DFT results

NaAuC2 (space group P4/mmm), -1% biaxial strain in the (001) plane by SCAN+rVV10 => energy relative to the unstrained cell 0.670 meV/atom, mean in-plane stress, positive in tension -0.339 GPa